Simulation summary

Calculations on TiPdZn2 [F-43m] with r²SCAN yield a unit cell volume of 231.8 Å³, a number of atoms in the cell of 16 and a volume per atom of 14.49 Å³.

Calculations on BaAgIn2Sn [I4mm] with r²SCAN yield a unit cell volume of 284.9 Å³, a number of atoms in the cell of 10 and a volume per atom of 28.49 Å³.

With GGA-PBEsol, we obtain for BaSr3Mg2As4 [Cm] a unit cell volume (20 atoms) of 580.0 Å³ and a volume per atom of 29.00 Å³.

Calculations on BaCaHf2O6 [I-42m] with PW91 yield a unit cell volume (20 atoms) of 279.8 Å³ and a volume per atom of 13.99 Å³.

With GGA-PBEsol, we obtain for Nb3Si2 [P4/mbm] a unit cell volume (Z = 2) of 155.9 Å³.

With GGA-PBE, we obtain for zinc-blende InAs [F-43m] a unit cell volume of 237.2 Å³, a number of formula units Z of 4 and a volume per atom of 29.65 Å³.

With r²SCAN, we obtain for Mg2ZrPt3 [P4/mmm] a unit cell volume (6 atoms) of 98.34 Å³ and a volume per atom of 16.39 Å³.

Calculations on EuGdCuO4 [I4mm] with r²SCAN+U+rVV10 yield a unit cell volume of 177.8 Å³ and a number of atoms in the cell of 14.

Calculations on Li2ZnSe2 [Pmn2_1] with r²SCAN+rVV10 yield a unit cell volume of 199.9 Å³ and a number of atoms in the cell of 10.

With r²SCAN, we obtain for WCuIrRh [I-4m2] a unit cell volume of 110.4 Å³ and a number of formula units Z of 2.

Calculations on MgZn2SSe2 [Imm2] with r²SCAN yield a unit cell volume (Z = 2) of 272.8 Å³.

With GGA-PBE, we obtain for V3Cr13 [Pm-3m] a unit cell volume (16 atoms) of 189.3 Å³ and a volume per atom of 11.83 Å³.

Calculations on CdInGaSe4 [I-4] with GGA-PBEsol yield a unit cell volume (Z = 2) of 378.4 Å³.

Calculations on HfZrS2TeSe [Pm] with CHGNet 0.3.0+D3(BJ) (machine-learned potential) yield a unit cell volume (12 atoms) of 291.6 Å³.

With PET-MAD-S 1.6 (machine-learned potential), we obtain for yuanjiangite (AuSn) a unit cell volume of 91.83 Å³, a number of atoms in the cell of 4 and a volume per atom of 22.96 Å³.

With r²SCAN, we obtain for CuAu-ordered InGaSb2 [P-4m2] a unit cell volume of 127.8 Å³, a number of formula units Z of 1 and a volume per atom of 31.96 Å³.